{"compound": "cubic Tl2CdO4", "space_group": "Fd-3m, no. 227", "method": "DFT-r2SCAN", "magnetic moment [μB/formula unit]": 0.00}
{"compound": "Heusler-type trimanganese silicide", "method": "DFT-r2SCAN", "magnetic moment [μB per formula unit]": 3.00}
{"compound": "orthorhombic Sr2CaTi3Pd6Sb6", "space_group": "Fdd2, no. 43", "method": "DFT-r2SCAN", "magnetic moment per formula unit [μB]": 0.00}
{"compound": "tetragonal Ba12TiO8(O2)6", "space_group": "P-4, no. 81", "method": "DFT-r2SCAN", "magnetic moment per formula unit [μB]": 0.00}
{"compound": "ThOF2", "space_group": "I41/amd", "method": "r2SCAN+rVV10", "net moment [μB/formula unit]": 0.00}
{"compound": "tetragonal LiMnSe2", "space_group": "I-42d, no. 122", "method": "DFT-r2SCAN", "net magnetic moment [μB per formula unit]": 4.0}
{"compound": "orthorhombic Mn5Ni6Si", "space_group": "Immm, no. 71", "method": "DFT-r2SCAN", "remark": "another spin order may be lower", "net moment [μB/formula unit]": 23.13}
{"compound": "SrPtAs", "space_group": "P63/mmc", "method": "DFT-r2SCAN", "total magnetic moment [μB per formula unit]": 0.00}
{"compound": "rhombohedral Tl7Sm6InSe14", "space_group": "R-3, no. 148", "method": "r2SCAN+rVV10", "remark": "4f moments left out", "net magnetic moment [μB per formula unit]": 0.00}
{"compound": "tetragonal FePt9In2", "space_group": "P4/mmm, no. 123", "method": "DFT-r2SCAN", "magnetic moment per formula unit [μB]": 5.24}
{"compound": "monoclinic Ti2NbMoO8", "space_group": "Pm, no. 6", "method": "DFT-PBE", "remark": "doubtful; another spin order may be lower", "magnetic moment [μB per formula unit]": 1.50}
{"compound": "orthorhombic lanthanum iron oxide", "method": "optB86b-vdW", "total magnetic moment [μB/formula unit]": 3.0}
{"compound": "trigonal TiGeSb6Te12", "space_group": "P3m1, no. 156", "method": "r2SCAN+rVV10", "total magnetic moment [μB per formula unit]": 0.00}
{"compound": "triclinic La4MgMo2O12", "space_group": "P-1, no. 2", "method": "r2SCAN+U", "magnetic moment per formula unit [μB]": 0.00}
{"compound": "Sc3Zr2N", "space_group": "P63/mmc", "method": "DFT-r2SCAN", "remark": "the magnetic order is undecided", "magnetic moment [μB per formula unit]": 0.00}
{"compound": "cubic RuZn6", "space_group": "Fm-3m, no. 225", "method": "DFT-r2SCAN", "net magnetic moment per f.u. [Bohr magnetons]": 0.00}